DFT results

## FeAg2Cu3Sn6 (space group P3m1)
DFT-PBEsol results
N(E) within ~0.4 eV of EF: 0.527 states/eV per atom
near-EF spin polarization: -28.17 %
highest spin magnetic moment among all atomic sites: 1.724 Bohr magnetons

## SrPdIn2Ga2 (space group Cmc21)
BLYP results
N(E) within ~0.4 eV of EF: 0.415 states/eV per atom

## Hf4FeZn3 (space group P4/mmm), spin polarization neglected
DFT-HSE06 results
N(E) within ~0.4 eV of EF: 0.274 states/eV per atom

## Y3Rh2AuIn3 (space group P31m), neutral Rh vacancy, 27-atom cell
HISS results
N(E) within ~0.4 eV of EF: 0.500 states/eV per atom

## ordered Bi4Se0.5S2.5 (space group C2/m)
mBEEF results
N(E) within ~0.4 eV of EF: 0.199 states/eV per atom

## Au (space group I4/mmm)
N12 results
N(E) within ~0.4 eV of EF: 0.277 states/eV per atom
direction-averaged Drude plasma frequency: 9.092 eV
direction-averaged ρλ: 8.431 10⁻¹⁶ Ω m²
lab value: Au (Fm-3m): plasma energy = 9 eV (approximate, Drude plasma energy)

## PdTe (space group R3m), Bi_{Te} defect, Bi doping level: 6.67%
DFT-r2SCAN results
N(E) within ~0.4 eV of EF: 0.424 states/eV per atom

## D03 Fe3Si
DFT-r2SCAN results
N(E) within ~0.4 eV of EF: 0.747 states/eV per atom
near-EF spin polarization: -42.79 %
highest spin magnetic moment among all atomic sites: 2.657 Bohr magnetons
lab value: ordered moment = 2.15 μB (Cu2MnAl type, for Fe, Fe II site)

## MoVSn2S8 (space group P3m1)
r2SCAN+D3(BJ) results
N(E) within ~0.4 eV of EF: 0.140 states/eV per atom
highest spin magnetic moment among all atomic sites: 1.162 Bohr magnetons

## PdPt2NiGe2 (space group P3m1), Au_{Pt} defect (next to 4 Ge, 3 Pd and 3 Pt), 1 out of 12
HISS results
N(E) within ~0.4 eV of EF: 0.223 states/eV per atom

## ordered NbWS1.5Se2.5 (space group Pm)
SCAN+rVV10 results
N(E) within ~0.4 eV of EF: 0.383 states/eV per atom

## V3Cr (space group P4/mmm)
vdW-DF-cx results
N(E) within ~0.4 eV of EF: 1.387 states/eV per atom

## MnPt9Sn2 (space group P4/mmm), neutral Pt vacancy (site 1 of 4), 24-atom cell
DFT-r2SCAN results
N(E) within ~0.4 eV of EF: 0.629 states/eV per atom
near-EF spin polarization: 14.66 %
total spin moment per cell: 9.819 Bohr magnetons
highest spin magnetic moment among all atomic sites: 4.233 Bohr magnetons

## Ca2N2H (space group C2/c)
DFT-r2SCAN results
N(E) within ~0.4 eV of EF: 0.333 states/eV per atom
ω_max(Γ) of the simulation cell: 1274 cm⁻¹

## ordered TiW0.5Mo0.5Se4 (space group Imm2), As_{Se} defect (site 3 of 4), 1 out of 16
r2SCAN+D3(BJ) results
N(E) within ~0.4 eV of EF: 0.242 states/eV per atom

## WFePt2 (space group P4/mmm)
LDA (VWN) results
N(E) within ~0.4 eV of EF: 0.734 states/eV per atom
near-EF spin polarization: -30.92 %
highest spin magnetic moment among all atomic sites: 2.855 Bohr magnetons

## ordered YHf0.75Zr0.25Sb (space group C2/m)
MS-PBEl results
N(E) within ~0.4 eV of EF: 0.914 states/eV per atom

## In (space group Cmcm)
DFT-HSE06 results
N(E) within ~0.4 eV of EF: 0.426 states/eV per atom

## ordered MnCo2In2.5Ga0.5 (space group I4/mmm)
HSEsol results
N(E) within ~0.4 eV of EF: 0.407 states/eV per atom
near-EF spin polarization: -43.32 %
highest spin magnetic moment among all atomic sites: 4.343 Bohr magnetons

## Rh4Cu2B3 (space group Amm2), v_{Rh}^{0} defect (site 2 of 4), cell size N_atoms = 36
BEEF-vdW results
N(E) within ~0.4 eV of EF: 0.312 states/eV per atom

## Nb3B2 (space group P4/mbm)
WC results
N(E) within ~0.4 eV of EF: 0.330 states/eV per atom

## Zr2TiNbGe2 (space group P-4m2)
r2SCAN+SOC results
N(E) within ~0.4 eV of EF: 0.561 states/eV per atom
enthalpy of mixing ΔH_mix from the P4/nmm end members ZrTiGe and ZrNbGe: -14.38 meV/atom

## HfRh2Zn (space group Fm-3m), Au substituting for Rh, 1 in 16
HSEsol results
N(E) within ~0.4 eV of EF: 0.275 states/eV per atom

## Cr3WB4 (space group Pc)
DFT-PBEsol results
N(E) within ~0.4 eV of EF: 0.578 states/eV per atom